DFT results

compound  symmetry  theory  remark  formation energy from the elements [eV atom⁻¹]
CaCeCu₂Si₂  P3̄m1  r2SCAN  -  -0.56
SrRhC₂  P4₁  r2SCAN  -  -0.14
antiperovskite Yb3AlC  Pm-3m  SevenNet-0 (machine-learned potential)  -  0.14
TiNiCuAl  F4̄3m  r2SCAN  -  -0.51
ordered HfS₁.₆Se₀.₄  C2/m  PET-MAD-S 1.6+D3(BJ) (machine-learned potential)  -  -1.83
Ti₆MoFe  I4/mmm  HSE06  doubtful: it includes the strain energy of another functional's geometry  0.09
Ba₂Pt₃AgSn₄  P4̄m2  r2SCAN+D3(BJ)+SOC  -  -0.74
Mn₂Co₂₁B₆  Fm3̄m  r2SCAN  -  -0.11
Ba2Au5Ga2  P4/mmm  r2SCAN  -  -0.56
Ni₅In₃Ge₂  Cmcm  r2SCAN  -  -0.19
MgCrRh₂  Fm3̄m  r2SCAN  -  -0.31
Cd3ZnTe4  P-43m  HSE06+D3  -  -0.48
FeRu₃  Pmm2  MACE-MPA-0 (machine-learned potential)  -  0.07
ScNi2Al  P4/mmm  r2SCAN+rVV10  doubtful: it includes the strain energy of another functional's geometry  -0.55
Ba2CePaP4  P2/m  r2SCAN+rVV10  -  -1.46
ScTaCr4  F-43m  WC  doubtful: it includes the strain energy of another functional's geometry  -0.02